{"formula": "intermetallic TaMn", "sg": "Pm-3m, cubic", "case": "spin-orbit: if heavy", "xc": "Ziman's formula (on r2SCAN's electron-phonon coupling, with PBEsol's spin-orbit correction)", "(1/ρ)(dρ/dT) of the phonon-limited resistivity at 300 K in r2SCAN with any SOC correction [% per K]": 0.393}
{"formula": "HfZr2C3 (hafnium zirconium carbide)", "sg": "P-3m1, trigonal", "xc": "Ziman's formula (on r2SCAN's electron-phonon coupling, with PBEsol's spin-orbit correction)", "(1/ρ)(dρ/dT) of the phonon-limited resistivity at 300 K in r2SCAN with any SOC correction [% per K]": 0.507}